| Crystal | Symmetry | Theory | Remark | Result |
|---|---|---|---|---|
| O4SiSn | Cmmm, orthorhombic | PBE | - | unit cell volume 123.9 Å³; number of formula units Z 2 |
| CdMg3Se6Zn2 | P3m1, trigonal | SevenNet-0 (machine-learned potential) | - | unit cell volume (12 atoms) 316.2 Å³ |
| MnBr2 | P-3m1 | rev-vdW-DF2 | not the ground state | unit cell volume (3 atoms) 79.16 Å³ |
| GeSi5W3 | Cm, monoclinic | SevenNet-l3i5 (machine-learned potential) | - | unit cell volume 252.2 Å³; number of formula units Z 2; volume per atom 14.01 Å³ |
| Bi2MgRb2Sr | Pmc21, orthorhombic | r2SCAN+rVV10 | - | unit cell volume 442.4 Å³; number of atoms in the cell 12; volume per atom 36.87 Å³ |
| ScIrRh6 | Fm-3m | r2SCAN | - | unit cell volume 453.7 Å³; number of formula units Z 4 |
| BiRbSTe | R3m, rhombohedral | vdW-DF3-opt2 | - | unit cell volume (hexagonal axes) 395.3 Å³; number of formula units Z 3 |
| N3RuTaV | P3, trigonal | r2SCAN | - | unit cell volume (12 atoms) 125.1 Å³ |